r2SCAN+rVV10 run on ordered ZnSnSb0.5P1.5 (C2) finished: mass density = 4.98 g/cm^3, decomposition energy ΔEd (compound minus competing phases) = 32 meV per atom, cohesive energy = 3.14 eV atom⁻¹